DFT results

| Crystal | Symmetry | Functional | Result |
|---|---|---|---|
| Y2MgZn2 | Cmmm, #65 | r²SCAN | average QTAIM atomic volume of Y 19.4 Å^3; average QTAIM atomic volume of Mg 22.7 Å^3; average QTAIM atomic volume of Zn 27.3 Å^3 |
| AcZnSbO5 | C2/c, #15 | r²SCAN | average QTAIM atomic volume of Zn 10.9 Å^3; average QTAIM atomic volume of Ac 21.5 Å^3; average QTAIM atomic volume of Sb 8.9 Å^3; average QTAIM atomic volume of O 14.0 Å^3 |
| CsTlFe2I8 | P-3, #147 | r2SCAN+U+rVV10 | average QTAIM atomic volume of Cs 44.3 Å^3; average QTAIM atomic volume of Tl 32.6 Å^3; average QTAIM atomic volume of Fe 14.2 Å^3; average QTAIM atomic volume of I 51.6 Å^3 |
| MoCoIr2 | Cmcm, #63 | r²SCAN | average QTAIM atomic volume of Mo 11.9 Å^3; average QTAIM atomic volume of Co 10.0 Å^3; average QTAIM atomic volume of Ir 16.3 Å^3 |
| Sc3TiFe8 | R3m, #160 | r²SCAN | average QTAIM atomic volume of Sc 10.9 Å^3; average QTAIM atomic volume of Ti 12.0 Å^3; average QTAIM atomic volume of Fe 15.8 Å^3 |
| alpha-CrPO4-type SrCo2Fe(PO4)3 | - | r2SCAN+U | average QTAIM atomic volume of Sr 18.0 Å^3; average QTAIM atomic volume of Co 9.2 Å^3; average QTAIM atomic volume of Fe 7.5 Å^3; average QTAIM atomic volume of P 2.8 Å^3; average QTAIM atomic volume of O 14.3 Å^3 |
| NaCeP2Se6 | P21/c, #14 | r2SCAN+rVV10 | average QTAIM atomic volume of Na 10.3 Å^3; average QTAIM atomic volume of Ce 21.0 Å^3; average QTAIM atomic volume of P 14.6 Å^3; average QTAIM atomic volume of Se 32.0 Å^3 |
| AgAu6Ga | Amm2 | r²SCAN | average QTAIM atomic volume of Ag 15.5 Å^3; average QTAIM atomic volume of Au 18.2 Å^3; average QTAIM atomic volume of Ga 13.6 Å^3 |
| Y2HfPt9 | P4/mmm, #123 | r²SCAN | average QTAIM atomic volume of Y 12.2 Å^3; average QTAIM atomic volume of Hf 11.3 Å^3; average QTAIM atomic volume of Pt 18.5 Å^3 |
| Sr3Ag2Sn4 | C2/m, #12 | r²SCAN | average QTAIM atomic volume of Sr 21.5 Å^3; average QTAIM atomic volume of Ag 29.5 Å^3; average QTAIM atomic volume of Sn 37.6 Å^3 |
| Ta6VMo5 | Immm, #71 | r²SCAN | average QTAIM atomic volume of Ta 16.0 Å^3; average QTAIM atomic volume of V 12.4 Å^3; average QTAIM atomic volume of Mo 18.1 Å^3 |
| PdPt7Si2 | I4/mmm, #139 | r²SCAN | average QTAIM atomic volume of Pd 14.2 Å^3; average QTAIM atomic volume of Pt 17.9 Å^3; average QTAIM atomic volume of Si 6.9 Å^3 |